Simulation summary

r2SCAN+U gives CoNiMgO4 (Imma) a magnetic moment of 0.00 μB/formula unit. r2SCAN+rVV10 gives NpSr2Rb3S6 (C2/m) a magnetic moment of 0.00 μB/formula unit. r2SCAN+D3 gives S3O4Cl4 (P1) a magnetic moment of 0.00 μB/formula unit. DFT-PBEsol gives FeCuOSe (P3m1) (remark: not the ground state) a magnetic moment of 4.30 μB/formula unit. r2SCAN+U gives MgVSiO4 (P4122) a magnetic moment of 0.00 μB/formula unit. PBE+U gives V2FeNaO7 (P2/c) a magnetic moment of 0.00 μB/formula unit. WC predicts that SrMn2As2 (P-3m1) (remark: not the ground state) has a magnetic moment of 4.68 μB/formula unit. SCAN gives T1-Mo5Si3 a magnetic moment of 0.00 μB/formula unit. DFT-r2SCAN gives CuTlF3 (I4/mcm) a magnetic moment of 0.00 μB/formula unit. DFT-r2SCAN predicts that Al13Zn7Zr6 (Cmmm) has a magnetic moment of 0.00 μB/formula unit. DFT-r2SCAN gives SnBiAgNaO6 (C2) a magnetic moment of 0.00 μB/formula unit. DFT-r2SCAN gives AgK2H3 (Cmce) a magnetic moment of 0.00 μB/formula unit. DFT-HSE06 gives ReK2I6 (Fm-3m) (remark: other calculations of this phase find no net moment) a magnetic moment of 3.00 μB/formula unit. DFT-r2SCAN gives NiS (P6_3/m) a magnetic moment of 0.00 μB/formula unit. DFT-PBEsol predicts that NiPtFe2 (P2/m) (remark: another spin order may be lower) has a magnetic moment of 6.42 μB/formula unit. DFT-r2SCAN gives Al2Au3Cu (P4mm) a magnetic moment of 0.00 μB/formula unit. r2SCAN+rVV10 gives Rb2Te2 (P-62m) a magnetic moment of 0.00 μB/formula unit. BEEF-vdW predicts that Al2Ti6C (Fm-3m) has a magnetic moment of 2.01 μB/formula unit. DFT-r2SCAN gives Pd2KRb3Te2O10 (Pmmn) a magnetic moment of 0.00 μB/formula unit. DFT-PBEsol predicts that Zr2Mn2AgLiS8 (Imm2) (remark: not the ground state) has a magnetic moment of 7.47 μB/formula unit. r2SCAN+rVV10 gives SrBr2 (Pnma) a magnetic moment of 0.00 μB/formula unit. DFT-r2SCAN gives PtRuNi2 (I-4m2) a magnetic moment of 1.35 μB/formula unit. PBE0 predicts that BeCO3 (Pna2_1) has a magnetic moment of 0.00 μB/formula unit. DFT-r2SCAN predicts that Nb4AlC2 (Cmcm) has a magnetic moment of 0.00 μB/formula unit. DFT-r2SCAN predicts that Sc2O2Se (P6_3/mmc) has a magnetic moment of 0.00 μB/formula unit. rev-vdW-DF2+SOC predicts that CoMn2Ge (F-43m) (remark: doubtful) has a magnetic moment of 3.02 μB/formula unit. DFT-PBE predicts that NiScBN (P4/nmm) has a magnetic moment of 0.00 μB/formula unit. PBEsol+U predicts that GdIr3Pt2 (P6/mmm) (remark: another spin order may be lower) has a magnetic moment of 6.96 μB/formula unit. r2SCAN+rVV10 predicts that chalcopyrite AgTlTe2 has a magnetic moment of 0.00 μB/formula unit. r2SCAN+rVV10 predicts that CsYTe4 (I4/mcm) has a magnetic moment of 0.00 μB/formula unit. r2SCAN+rVV10 gives CsTi28B32O8N8 (P-6m2) a magnetic moment of 0.00 μB/formula unit. r2SCAN-L predicts that Co2Ni2Cu (R3m) has a magnetic moment of 4.52 μB/formula unit.